r²SCAN run on AgCuF5 in P-1 (remark: has imaginary modes) finished: largest imaginary phonon frequency = -25 cm^-1, maximum phonon frequency = 612 cm^-1, highest longitudinal-optic mode frequency at the Brillouin zone centre = 612 cm^-1
r2SCAN+rVV10 run on orthorhombic PbO in Cmcm (remark: has imaginary modes) finished: largest imaginary phonon frequency = -127 cm^-1, maximum phonon frequency = 526 cm^-1, highest longitudinal-optic mode frequency at the Brillouin zone centre = 526 cm^-1
r²SCAN run on monoclinic Bi₃ScO₆ in P2₁/c (remark: has imaginary modes) finished: largest imaginary phonon frequency = -27 cm^-1, maximum phonon frequency = 596 cm^-1, highest longitudinal-optic mode frequency at the Brillouin zone centre = 596 cm^-1
r2SCAN+rVV10 run on Ba2YGeS5 in Cmc21 (remark: has imaginary modes) finished: largest imaginary phonon frequency = -288 cm^-1, maximum phonon frequency = 364 cm^-1
r²SCAN run on cubic Ti₇WN₈ in Fm-3m (remark: has imaginary modes) finished: largest imaginary phonon frequency = -169 cm^-1, maximum phonon frequency = 619 cm^-1
r2SCAN+rVV10 run on monoclinic Dy(H₂PO₂)₃ in C2/m (remark: has imaginary modes) finished: largest imaginary phonon frequency = -86 cm^-1, maximum phonon frequency = 2478 cm^-1
r²SCAN run on triclinic Cs₂CaPu₃O₁₂ in P-1 (remark: has imaginary modes) finished: largest imaginary phonon frequency = -52 cm^-1, maximum phonon frequency = 845 cm^-1, highest longitudinal-optic mode frequency at the Brillouin zone centre = 796 cm^-1
r2SCAN+rVV10 run on orthorhombic ScInSe₃ in Cmc2₁ (remark: has imaginary modes) finished: largest imaginary phonon frequency = -12 cm^-1, maximum phonon frequency = 288 cm^-1, highest longitudinal-optic mode frequency at the Brillouin zone centre = 288 cm^-1
r²SCAN run on YAgOS in Pcca (remark: has imaginary modes) finished: largest imaginary phonon frequency = -11 cm^-1, maximum phonon frequency = 613 cm^-1
r2SCAN+rVV10 run on rhombohedral Sn₃As₂Te₂S₄ in R-3m (remark: has imaginary modes) finished: largest imaginary phonon frequency = -58 cm^-1
r2SCAN+U run on tetragonal AlNbVO₆ in P4₂nm (remark: has imaginary modes) finished: largest imaginary phonon frequency = -136 cm^-1, maximum phonon frequency = 849 cm^-1
r²SCAN run on monoclinic AgGaO(SO₄) in C2/c (remark: has imaginary modes) finished: largest imaginary phonon frequency = -62 cm^-1, maximum phonon frequency = 1170 cm^-1, highest longitudinal-optic mode frequency at the Brillouin zone centre = 1170 cm^-1
r²SCAN run on rhombohedral ZrSb(PO₄)₃ in R3c (remark: has imaginary modes) finished: largest imaginary phonon frequency = -44 cm^-1, maximum phonon frequency = 1292 cm^-1
r²SCAN run on monoclinic NaAlH₃BP₂O₁₀ in C2/c (remark: has imaginary modes) finished: largest imaginary phonon frequency = -549 cm^-1, maximum phonon frequency = 3584 cm^-1, highest longitudinal-optic mode frequency at the Brillouin zone centre = 3583 cm^-1
r2SCAN+U run on SrV6O11 in Cmcm (remark: has imaginary modes) finished: largest imaginary phonon frequency = -587 cm^-1
r²SCAN run on tetragonal Ca₃SnS₄ in P4/mmm (remark: has imaginary modes) finished: largest imaginary phonon frequency = -112 cm^-1, maximum phonon frequency = 329 cm^-1, highest longitudinal-optic mode frequency at the Brillouin zone centre = 329 cm^-1
r²SCAN run on gamma-Pb₃V₂O₈ (remark: has imaginary modes) finished: largest imaginary phonon frequency = -87 cm^-1, maximum phonon frequency = 931 cm^-1, highest longitudinal-optic mode frequency at the Brillouin zone centre = 931 cm^-1
r²SCAN run on orthorhombic Mg₃MnN₃ in Cmcm (remark: has imaginary modes) finished: largest imaginary phonon frequency = -46 cm^-1, maximum phonon frequency = 880 cm^-1, highest longitudinal-optic mode frequency at the Brillouin zone centre = 868 cm^-1
r2SCAN+U run on orthorhombic La₄Ni₃O₁₀ in Cmce (remark: has imaginary modes) finished: largest imaginary phonon frequency = -48 cm^-1
r2SCAN+rVV10 run on monoclinic MoO₃ in Pc (remark: has imaginary modes) finished: largest imaginary phonon frequency = -20 cm^-1, maximum phonon frequency = 1023 cm^-1
r²SCAN run on orthorhombic ZrTi₂N₄ in Cmcm (remark: has imaginary modes) finished: largest imaginary phonon frequency = -34 cm^-1
r²SCAN run on orthorhombic Zn₂Ti₂SnO₇ in Cmcm (remark: has imaginary modes) finished: largest imaginary phonon frequency = -28 cm^-1, maximum phonon frequency = 839 cm^-1, highest longitudinal-optic mode frequency at the Brillouin zone centre = 839 cm^-1
r²SCAN run on BiMg2VO6 in Cmcm (remark: has imaginary modes) finished: largest imaginary phonon frequency = -42 cm^-1, maximum phonon frequency = 990 cm^-1, highest longitudinal-optic mode frequency at the Brillouin zone centre = 983 cm^-1
r²SCAN run on Gd3ReO7 in Cmcm (remark: has imaginary modes) finished: largest imaginary phonon frequency = -81 cm^-1, maximum phonon frequency = 811 cm^-1